Calculated properties

| Crystal | Space group | Case | Theory | Remark | Result |
|---|---|---|---|---|---|
| monoclinic TlCdFI2 | P21/m, no. 11 | in the unit cell of TlCdFBr2 | DD-PBE0 | - | calculated smallest direct gap 3.528 eV |
| tetragonal Na2Au | I4/mcm, no. 140 | - | r2SCAN + SOC | The undoped crystal's own electrons and holes change the coefficient by 10 μV/K or more up to 10²¹ per cm³ at 300 K, up to 10²¹ at 600 K and up to 10²¹ at 900 K, and the second set's often at heavier doping and lower temperature too. Those values, of which some even have their sign reversed, hang on the overlap, and on giving electrons and holes the same relaxation time. r2SCAN can close a real gap | undoped conductivity over relaxation time (a, 300 K) 360 ×10¹⁸ per Ω m s; undoped conductivity over relaxation time (a, 600 K) 360 ×10¹⁸ per Ω m s; undoped conductivity over relaxation time (a, 900 K) 360 ×10¹⁸ per Ω m s; undoped conductivity over relaxation time (c, 300 K) 1200 ×10¹⁸ per Ω m s; undoped conductivity over relaxation time (c, 600 K) 1200 ×10¹⁸ per Ω m s; undoped conductivity over relaxation time (c, 900 K) 1200 ×10¹⁸ per Ω m s |
| monoclinic Rb3Cr2PuSe6 | C2/m, no. 12 | - | r2SCAN+rVV10 | - | energy above hull 45 meV/atom; cohesive energy 3.79 eV/atom; density 5.59 g/cm³; formation energy with spin-orbit coupling -1.292 eV/atom |
| monoclinic Ag3SiCl2F6 | C2/m, no. 12 | - | HSE06 | - | calculated band gap 0.0 eV |